Computed values

tetragonal CuRbF3 in I4/mcm, No. 140
functional: r2SCAN
phonon entropy Sph(50 K): 14.0 J/(mol K)
phonon entropy Sph(100 K): 47.5 J/(mol K)
phonon entropy Sph(200 K): 106.0 J/(mol K)
phonon entropy Sph(298 K): 148.5 J/(mol K)
phonon entropy Sph(600 K): 230.0 J/(mol K)
phonon entropy Sph(1000 K): 292.5 J/(mol K)

orthorhombic BeZnO2 in Pna21, No. 33
functional: r2SCAN, harmonic
r2SCAN first phonon gap ω_top/ω_bottom (no gap = 1): 1.42
vibrational zero-point energy at the r²SCAN level: 86.2 meV per atom
r2SCAN vibrational entropy at 298 K: 56.4 J/(mol K)

Ti2WMn2C2 in I4/mmm, double counting: fixed, bands: r2scan, kelvin: 600
functional: r2SCAN+DMFT at 600 K with a fixed double counting
magnetic-ion character at the poorer band edge in DMFT, set to 0 if gapless or if a wide band determines the gap: 0.00 %
electronic heat capacity coefficient by DMFT: 20.3 mJ/(mol K²)

orthorhombic ZrBaNaF7 in Pnma, No. 62
functional: r2SCAN
Cv (T = 50 K): 48 J/(mol K)
Cv (T = 100 K): 114 J/(mol K)
Cv (T = 200 K): 187 J/(mol K)
Cv (T = 298 K): 216 J/(mol K)
Cv (T = 600 K): 240 J/(mol K)
Cv (T = 1000 K): 246 J/(mol K)

rhombohedral SrHf4P6O24 in R-3, No. 148
functional: r2SCAN
phonon entropy Sph(50 K): 63 J/(mol K)
phonon entropy Sph(100 K): 186 J/(mol K)
phonon entropy Sph(200 K): 430 J/(mol K)
phonon entropy Sph(298 K): 637 J/(mol K)
phonon entropy Sph(600 K): 1106 J/(mol K)
phonon entropy Sph(1000 K): 1508 J/(mol K)

Yb3GeO in Pnma
functional: r2SCAN
E_above_hull: 0.0 meV per atom
E_coh: 4.28 eV/atom
total DOS at the Fermi energy: 0.29 per eV per atom
bare linear specific-heat coefficient γb: 3.45 mJ/(mol K²)
crystallographic density Dx: 9.94 g/cm^3
heat of formation with spin-orbit effects included: -1.704 eV/atom

Ta2ON2 in Cmc21
functional: PET-MAD, harmonic, on a structure that the potential relaxed and DFT didn't
first phononic band gap edge ratio from a machine-learned interatomic potential (upper/lower, 1 when there is no gap): 1.09
MLIP zero-point energy E_ZPE: 69.2 meV per atom
vibrational contribution to the entropy at T = 298 K (ML potential): 94.0 J/(mol K)

Zr2SnGeO8 in Cmmm
functional: PBEsol
lowest q = 0 optical phonon frequency ν_opt (minus sign if imaginary): 89.92 cm⁻¹
direction-averaged optical dielectric constant: 4.833
directionally averaged linear coefficient of thermal expansion (CTE) at 300 K: 3.686 ppm/K
Grüneisen constant γ at 300 K: 0.844
isobaric heat capacity at 300 K: 228.4 J/(mol K)
entropy (298.15 K): 212.9 J/(mol K)

monoclinic CrBiSe2 in P21/m, No. 11
functional: r2SCAN+rVV10
E_above_hull: 17 meV per atom
E_coh: 3.52 eV/atom
total DOS at the Fermi energy: 0.15 per eV per atom
bare linear specific-heat coefficient γb: 1.36 mJ/(mol K²)
crystallographic density Dx: 7.17 g/cm^3
heat of formation with spin-orbit effects included: -0.587 eV/atom

monoclinic NiMn2Fe3 in C2/m, No. 12, under 9 GPa pressure
functional: PBEsol+DMFT
electronic specific-heat coefficient γ: 24.138 mJ/(mol K²)

rhombohedral MgCaTe2 in R-3m, No. 166
functional: PET-OMAD-S (machine-learned potential)
entropy (298.15 K): 158.84 J/(mol K)

monoclinic WURb2Sb2O12 in C2/m, No. 12, element: Rb
functional: r2SCAN, harmonic
r2SCAN first phonon gap ω_top/ω_bottom (no gap = 1): 1.02
vibrational zero-point energy at the r²SCAN level: 62.3 meV per atom
r2SCAN vibrational entropy at 298 K: 446 J/(mol K)
average vibrational frequency of Rb (r2SCAN): 40 cm⁻¹
average force constant of the Rb atoms from the r2SCAN meta-GGA: 11 N/m
RMS displacement of Rb along one axis at 0 K (r2SCAN): 0.0753 Å

monoclinic NbHfO4 in P21/c, No. 14
functional: r2SCAN
E_above_hull: 88 meV per atom
E_coh: 7.24 eV/atom
total DOS at the Fermi energy: 0.12 per eV per atom
bare linear specific-heat coefficient γb: 1.62 mJ/(mol K²)
crystallographic density Dx: 7.55 g/cm^3
heat of formation with spin-orbit effects included: -3.208 eV/atom

tetragonal Sn2Mg2Ca in P4/nmm, No. 129
functional: r2SCAN
E_above_hull: 77 meV per atom
E_coh: 2.80 eV/atom
total DOS at the Fermi energy: 0.13 per eV per atom
bare linear specific-heat coefficient γb: 1.50 mJ/(mol K²)
crystallographic density Dx: 4.04 g/cm^3
heat of formation with spin-orbit effects included: -0.398 eV/atom

tetragonal Zn2AgTa in P4/mmm, No. 123
functional: r2SCAN
E_above_hull: 80 meV per atom
E_coh: 3.48 eV/atom
total DOS at the Fermi energy: 0.32 per eV per atom
bare linear specific-heat coefficient γb: 3.00 mJ/(mol K²)
crystallographic density Dx: 11.15 g/cm^3
heat of formation with spin-orbit effects included: -0.039 eV/atom

monoclinic NiSc3Si3 in C2/m, No. 12
functional: r2SCAN
E_above_hull: 0.0 meV per atom
E_coh: 5.28 eV/atom
total DOS at the Fermi energy: 0.47 per eV per atom
bare linear specific-heat coefficient γb: 7.70 mJ/(mol K²)
crystallographic density Dx: 3.95 g/cm^3